Calculated properties

r2SCAN+rVV10 run on rhombohedral sodium hydrogen selenide (NaHSe) (R-3m) finished: bulk elastic modulus = 22 GPa
r2SCANh run on orthorhombic LiBi3O4Cl2 (Amm2) finished: V/N = 18 Å³ per atom
r2SCAN+rVV10 run on tetragonal Cs2SiH2Cl4 (I4/mmm) finished: formation energy from the elements = -1.4 eV per atom
PBEsol run on diamond cubic tin, [111] axis strained uniaxially by -1% finished: unit-cell edge length a = 6.531 angstrom, volumetric mass density = 5.662 g/cm^3, nearest-neighbor distance averaged over all atoms = 2.822 angstrom, minimum distance from Sn to its nearest neighbors = 2.822 angstrom, first-shell Sn bond distance (max.) = 2.830 angstrom, mean transverse normal strain = 0.269 %; vs experimental value: unstrained Sn (gray tin, Fd-3m): density 5.75 g/cm³; unstrained Sn (α, Fd-3m): a = 6.46 Å